Simulation summary

crystal & space group & method & energy difference ΔE (non-polar reference minus polar structure) [meV per atom] \\
\hline
orthorhombic Sr$_2$MgSnS$_5$ & Cmc2$_1$ & r2SCAN meta-GGA & 96.5 \\